Within r2SCAN+rVV10, Mn3S2Se in P-62m, No. 189 is found to have a largest altermagnetic band splitting of 0.95 eV, a mean altermagnetic spin-splitting energy ⟨ΔE⟩ of 0.197 eV and an E(lowest non-altermagnetic order) − E(lowest altermagnetic order) of 38.1 meV per magnetic atom.
Within r2SCAN+rVV10, ClPZn2 in P-4m2, No. 115 is found to have a V/N of 21.3 Å^3/atom.
Within r2SCAN+U, NdMnWO6 in P21 (remark: 4f moments left out) is found to have a total magnetic moment per atom of 0.00 μ_B/atom.
Within PBEsol, fluorite-type PtGa2 in Fm-3m (on the lattice of PtAl2) is found to have a bulk modulus K of 139 GPa.